Calculated properties

formula  symmetry  functional  result
Li2Pd2PtS4  C2/m  r2SCAN+rVV10  volume of the conventional unit cell (18 atoms) 302.0 Å³
K2BaSiO4  Pmn21  r2SCAN  volume of the conventional unit cell (Z = 2) 272.6 Å³
alpha-silicon nitride  P31c  PBEsol  volume of the conventional unit cell (Z = 4) 294.6 Å³
Sb2C6AsF9  Pm  r2SCAN+rVV10  volume of the conventional unit cell (Z = 1) 249.7 Å³